{"formula": "monoclinic Ge₄SeTe₂S", "sg": "Cm", "xc": "DFT-HSE06", "remark": "doubtful: it includes the strain energy of another functional's geometry", "energy relative to the composition-weighted average of Ge₄SeTe₃ and Ge₄SeS₃ in their Pm forms [meV/atom]": -12.73}